DFT results

crystal & space group & system & theory & result \\
\hline
Au$_{6}$In & P4/mmm, #123 & - & SevenNet-l3i5 (machine-learned potential) & lowest optical phonon at the zone centre (negative if imaginary) 27.68 cm⁻¹ \\
rutile RuO$_{2}$ & - & -2.25% biaxial strain in (001), no Poisson relaxation & HSE06 & lowest optical phonon at the zone centre (negative if imaginary) 177.1 cm⁻¹ \\
Zr$_{4}$PtCu & I422, #97 & - & EAM (force field) & lowest optical phonon at the zone centre (negative if imaginary) 76.62 cm⁻¹ \\
RuGe2 & C2/m & - & PBEsol & lowest optical phonon at the zone centre (negative if imaginary) 120.6 cm⁻¹ \\
Rh2Fe3 & I4/mmm & - & PBEsol & lowest optical phonon at the zone centre (negative if imaginary) 127.5 cm⁻¹ \\
AgVS$_{2}$ & P6$_{3}$/mmc, #194 & - & MACE-MPA-0 (machine-learned potential) & lowest optical phonon at the zone centre (negative if imaginary) 39.93 cm⁻¹ \\
CuZn$_{2}$Al$_{6}$ & P$\bar{6}$2m, #189 & - & HISS & lowest optical phonon at the zone centre (negative if imaginary) 78.74 cm⁻¹ \\
CuTa$_{2}$Sb$_{3}$ & P$\bar{4}$m2, #115 & lattice fixed to that of CuZr$_{2}$Sb$_{3}$ & PET-OMat-S (machine-learned potential) & lowest optical phonon at the zone centre (negative if imaginary) 78.88 cm⁻¹ \\
PtSBr$_{2}$ & P2$_{1}$/m, #11 & under biaxial strain of +1% in the (100) plane & rVV10 & lowest optical phonon at the zone centre (negative if imaginary) 36.99 cm⁻¹ \\
Ga4AlN5 & Imm2 & - & r2SCAN & lowest optical phonon at the zone centre (negative if imaginary) 128.5 cm⁻¹; mean lattice thermal conductivity at 300 K 105.5 W/(m K); mean lattice thermal conductivity at 300 K with a single isotope of each element 114.7 W/(m K) \\
CsCdIrCl6 & P312 & - & r2SCAN & lowest optical phonon at the zone centre (negative if imaginary) 44.05 cm⁻¹ \\
Co$_{2}$In$_{3}$ & P$\bar{3}$m1, #164 & - & r2SCAN & lowest optical phonon at the zone centre (negative if imaginary) 93.54 cm⁻¹ \\